Simulation summary

BeTe (F-43m) | DFT (PBEsol) | mean coefficient of linear thermal expansion at T = 300 K 7.359 10⁻⁶/K | Grüneisen coefficient at a temperature of 300 K 0.863 | isobaric heat capacity at 300 K 41.30 J/(mol K) | absolute entropy at 298.15 K 52.72 J/(mol K); vs observed: linear thermal expansion coefficient 7.66 10⁻⁶/K (zinc blende, 300 K)